DFT results

Compound	Symmetry	Theory	Remark	Net moment per formula unit [μB]
cubic CdFeIn<sub>4</sub>O<sub>8</sub>	F-43m	r2SCAN+U	-	0.00
monoclinic Fe<sub>3</sub>NiP<sub>4</sub>	Cm	r2SCAN+rVV10	doubtful; another spin order may be lower	1.90
orthorhombic BaNi<sub>2</sub>C<sub>2</sub>	Cmmm	r2SCAN	-	0.00
cubic RaBa<sub>3</sub>O<sub>4</sub>	Pm-3m	r2SCAN	-	0.00